Calculated properties

Crystal & Method & Frequency of the highest optical mode at q = 0 neglecting LO–TO splitting [cm-1] & Position of the strongest Raman peak between 120 and 400 cm⁻¹ [cm-1] & Scattering efficiency S of the strongest band at Raman shifts from 120 to 400 cm⁻¹ [10⁻⁹ per cm and steradian] & Combined scattering efficiency of all Raman peaks from 120 to 400 cm⁻¹ (longitudinal optical phonons omitted) [10⁻⁹ per cm and steradian] & Integrated intensity of the strongest Raman peak between 120 and 400 cm⁻¹ relative to the whole spectrum [%] \\
\hline
cubic BaCl$_2$ & r2SCAN & 164 & 164 & 147.1 & 147.1 & 100 \\